Calculated properties

Electrons in 6H-perovskite Ba3CaSb2O9 was studied in r2SCAN + spin-orbit coupling, where its Seebeck coefficient (1e+18 cm⁻³ doping, 300 K) equals -394 uV/K, its Seebeck coefficient (1e+19 cm⁻³ doping, 300 K) equals -204 uV/K and its Seebeck coefficient (1e+20 cm⁻³ doping, 300 K) equals -67 uV/K.
Within HSE06 + spin-orbit coupling, electrons in InSb2Se [C2/m] is found to have a Seebeck coefficient (1e+18 cm⁻³ doping, 300 K) of -254 uV/K, a Seebeck coefficient (1e+19 cm⁻³ doping, 300 K) of -176 uV/K, a Seebeck coefficient (1e+20 cm⁻³ doping, 300 K) of -82 uV/K and a Seebeck coefficient (1e+21 cm⁻³ doping, 300 K) of -37 uV/K.
Within HSE06 + spin-orbit coupling, electrons in Li2O2 [Immm] is found to have a Seebeck coefficient (1e+18 cm⁻³ doping, 300 K) of -583 uV/K, a Seebeck coefficient (1e+19 cm⁻³ doping, 300 K) of -386 uV/K, a Seebeck coefficient (1e+20 cm⁻³ doping, 300 K) of -200 uV/K and a Seebeck coefficient (1e+21 cm⁻³ doping, 300 K) of -72 uV/K.
Within HSE06 + spin-orbit coupling, electrons in tetragonal LiBO2 is found to have a Seebeck coefficient (1e+18 cm⁻³ doping, 300 K) of -411 uV/K, a Seebeck coefficient (1e+19 cm⁻³ doping, 300 K) of -219 uV/K and a Seebeck coefficient (1e+20 cm⁻³ doping, 300 K) of -71 uV/K.
Electrons in Ag2AlF5 [Immm] was studied in r2SCAN + spin-orbit coupling, where its Seebeck coefficient (1e+18 cm⁻³ doping, 300 K) equals -424 uV/K, its Seebeck coefficient (1e+19 cm⁻³ doping, 300 K) equals -231 uV/K and its Seebeck coefficient (1e+20 cm⁻³ doping, 300 K) equals -79 uV/K.
Within HSE06 + spin-orbit coupling, electrons in ordered SnSe0.5S0.5 [Pmn2_1] is found to have a Seebeck coefficient (1e+18 cm⁻³ doping, 300 K) of -372 uV/K, a Seebeck coefficient (1e+19 cm⁻³ doping, 300 K) of -185 uV/K, a Seebeck coefficient (1e+20 cm⁻³ doping, 300 K) of -62 uV/K and a Seebeck coefficient (1e+21 cm⁻³ doping, 300 K) of -38 uV/K.
Within HSE06 + spin-orbit coupling, electrons in Cs2In3 [I4/mmm] is found to have a Seebeck coefficient (1e+18 cm⁻³ doping, 300 K) of -305 uV/K, a Seebeck coefficient (1e+19 cm⁻³ doping, 300 K) of -177 uV/K, a Seebeck coefficient (1e+20 cm⁻³ doping, 300 K) of -48 uV/K and a Seebeck coefficient (1e+21 cm⁻³ doping, 300 K) of -26 uV/K.
Holes in Rb2MgH4 [Pnma] was studied in HSE06 + spin-orbit coupling, where its Seebeck coefficient (1e+18 cm⁻³ doping, 300 K) equals 656 uV/K, its Seebeck coefficient (1e+19 cm⁻³ doping, 300 K) equals 458 uV/K, its Seebeck coefficient (1e+20 cm⁻³ doping, 300 K) equals 262 uV/K and its Seebeck coefficient (1e+21 cm⁻³ doping, 300 K) equals 88 uV/K.
Within HSE06 + spin-orbit coupling, electrons in C2H3KN8O2 [P-1] is found to have a Seebeck coefficient (1e+18 cm⁻³ doping, 300 K) of -640 uV/K, a Seebeck coefficient (1e+19 cm⁻³ doping, 300 K) of -441 uV/K and a Seebeck coefficient (1e+20 cm⁻³ doping, 300 K) of -246 uV/K.
Electrons in Na2PdH2 [I4/mmm] was studied in HSE06 + spin-orbit coupling, where its Seebeck coefficient (1e+18 cm⁻³ doping, 300 K) equals -31 uV/K, its Seebeck coefficient (1e+19 cm⁻³ doping, 300 K) equals -31 uV/K, its Seebeck coefficient (1e+20 cm⁻³ doping, 300 K) equals -33 uV/K and its Seebeck coefficient (1e+21 cm⁻³ doping, 300 K) equals -22 uV/K.
Holes in antifluorite Na2O was studied in r2SCAN + spin-orbit coupling (remark: The holes are so heavy that they may hop rather than move in bands, which the calculation assumes), where its Seebeck coefficient (1e+18 cm⁻³ doping, 300 K) equals 930 uV/K, its Seebeck coefficient (1e+19 cm⁻³ doping, 300 K) equals 732 uV/K, its Seebeck coefficient (1e+20 cm⁻³ doping, 300 K) equals 534 uV/K and its Seebeck coefficient (1e+21 cm⁻³ doping, 300 K) equals 336 uV/K.
Holes in CuHg2GaTe4 [I-42m] was studied in r2SCAN + spin-orbit coupling (remark: The undoped crystal's own electrons and holes change the coefficient by 10 μV/K or more up to 10¹⁹ per cm³ at 300 K, up to 10¹⁹ at 600 K and up to 10²⁰ at 900 K, and the second set's often at heavier doping and lower temperature too. Those values, of which some even have their sign reversed, hang on the gap, and on giving electrons and holes the same relaxation time. r2SCAN usually makes a gap too narrow), where its Seebeck coefficient (1e+18 cm⁻³ doping, 300 K) equals 9 uV/K, its Seebeck coefficient (1e+19 cm⁻³ doping, 300 K) equals 193 uV/K, its Seebeck coefficient (1e+20 cm⁻³ doping, 300 K) equals 95 uV/K and its Seebeck coefficient (1e+21 cm⁻³ doping, 300 K) equals 29 uV/K.
Within HSE06 + spin-orbit coupling, holes in CuPS3 [P4_2/mnm] is found to have a Seebeck coefficient (1e+18 cm⁻³ doping, 300 K) of 654 uV/K, a Seebeck coefficient (1e+19 cm⁻³ doping, 300 K) of 456 uV/K, a Seebeck coefficient (1e+20 cm⁻³ doping, 300 K) of 263 uV/K and a Seebeck coefficient (1e+21 cm⁻³ doping, 300 K) of 100 uV/K.
Within r2SCAN + spin-orbit coupling, electrons in TmMgGa [P-62m] (remark: The undoped crystal's own electrons and holes change the coefficient by 10 μV/K or more up to 10²¹ per cm³ at 300 K, up to 10²¹ at 600 K and up to 10²¹ at 900 K, and the second set's often at heavier doping and lower temperature too. Those values hang on the overlap, and on giving electrons and holes the same relaxation time. r2SCAN can close a real gap. In the DFT code and without spin-orbit coupling, HSE06 gives these bands no gap) is found to have a Seebeck coefficient (1e+18 cm⁻³ doping, 300 K) of -18 uV/K, a Seebeck coefficient (1e+19 cm⁻³ doping, 300 K) of -18 uV/K, a Seebeck coefficient (1e+20 cm⁻³ doping, 300 K) of -19 uV/K and a Seebeck coefficient (1e+21 cm⁻³ doping, 300 K) of -22 uV/K.
Within HSE06 + spin-orbit coupling, electrons in Ag2HgGeTe4 [I-4] is found to have a Seebeck coefficient (1e+18 cm⁻³ doping, 300 K) of -134 uV/K, a Seebeck coefficient (1e+19 cm⁻³ doping, 300 K) of -48 uV/K and a Seebeck coefficient (1e+20 cm⁻³ doping, 300 K) of -56 uV/K.
Electrons in Zn2SiO5 [Imm2] was studied in HSE06 + spin-orbit coupling, where its Seebeck coefficient (1e+18 cm⁻³ doping, 300 K) equals -410 uV/K, its Seebeck coefficient (1e+19 cm⁻³ doping, 300 K) equals -218 uV/K and its Seebeck coefficient (1e+20 cm⁻³ doping, 300 K) equals -71 uV/K.